Computed values

Ge<sub>3</sub>TeSe<sub>2</sub> (No. 156) was studied in r2SCAN with spin–orbit coupling (remark: The undoped crystal's own electrons and holes change the coefficient by 10 μV/K or more up to 10¹⁸ per cm³ at 600 K and up to 10¹⁹ at 900 K, and the second set's often at heavier doping and lower temperature too. Those values, of which some even have their sign reversed, hang on the gap, and on giving electrons and holes the same relaxation time. r2SCAN usually makes a gap too narrow. HSE06 gives these bands a gap of 0.55 eV), where its Seebeck tensor component S<sub>aa</sub> at 300 K without doping equals 204 μV K⁻¹, its Seebeck tensor component S<sub>aa</sub> at 600 K without doping equals 62 μV K⁻¹, its intrinsic c-axis thermopower at 600 K equals -401 μV K⁻¹ and its intrinsic c-axis thermopower at 900 K equals -251 μV K⁻¹.
Within DFT-r2SCAN, the cesium uranium oxide Cs<sub>2</sub>UO<sub>4</sub> (No. 139) (at 300 K) is found to have a lattice component of thermal conductivity (κ<sub>l</sub>) of 3.8 W/(m K), an isotopically pure lattice thermal conductivity of 3.8 W/(m K), a lattice thermal conductivity at a crystallite size of 100 nm of 3.1 W/(m K), a lattice component of thermal diffusivity of 2.2 mm²/s, an isochoric heat capacity Cv of 1.74 MJ/(m³ K) and a heat-capacity-weighted anharmonic phonon linewidth as a percentage of frequency of 2.6.
ordered SbOBr<sub>0.5</sub>Cl<sub>0.5</sub> (No. 99) was studied in r2SCAN+rVV10 shifted to the HSE06 gap, where its calculated absorption edge offset above E<sub>g</sub> equals 1.16 eV, its absorption threshold for vertical transitions at α = 10 μm⁻¹ equals 3.98 eV, its direct optical absorption coefficient α at λ = 589 nm equals 0.00 per μm and its ideal solar cell efficiency η (thickness L = 0.5 μm, direct absorption) equals 0.7 %.
Zr4NiIr (I422) was studied in DFT-r2SCAN, where its magnetic moment equals 0.00 μ_B/atom.
V<sub>2</sub>Pd<sub>3</sub>Pt intermetallic (No. 25) was studied in DFT-r2SCAN, where its shortest Pd–Pd bond length equals 2.69 Å, its minimum V–Pt interatomic distance equals 2.69 Å, its minimum V–Pd interatomic distance equals 2.70 Å and its minimum Pd–Pt interatomic distance equals 2.72 Å.
ordered ZnTe<sub>0.25</sub>Se<sub>0.75</sub> (No. 215) was studied in DFT-r2SCAN, where its magnetic moment equals 0.00 μ_B/atom.
Within DFT-r2SCAN, ScNiCuIn intermetallic (No. 216) is found to have a stiffness coefficient c<sub>11</sub> of 162 GPa, a stiffness coefficient c<sub>12</sub> of 98.7 GPa and a stiffness coefficient c<sub>44</sub> of 74.8 GPa.
C12H18 (P-1) was studied in DFT-HSE06, where its calculated energy band gap equals 4.88 eV.
Within r2SCAN+rVV10, C<sub>18</sub>H<sub>48</sub>Si<sub>4</sub>Sn (No. 146) is found to have a formation energy from the elements of -0.17 eV atom⁻¹.
Within DFT-HSE06, the magnesium aluminum tin nitride MgAl<sub>2</sub>SnN<sub>4</sub> (No. 121) is found to have a calculated E<sub>g</sub>^dir of 3.38 eV and a calculated band gap including spin-orbit coupling of 3.37 eV.
Within r2SCAN shifted to the HSE06 gap, MgSbF5 (P21/c) is found to have a long-wavelength refractive index of 1.59, a high-frequency dielectric constant ε<sub>∞</sub> of 2.53, an index of refraction at 589 nm of 1.61, a long-wavelength birefringence of 0.038, a refractive-index anisotropy at 589 nm of 0.041 and an Abbe number of 42.
MgV4Ru5 (P4/mmm) was studied in DFT-r2SCAN, where its formation energy from the elements equals -0.34 eV atom⁻¹.